DFT results

hexagonal La5Ge3 (space group No. 193) was studied in r2SCAN+rVV10, where its spin moment of La equals 0.15 μB.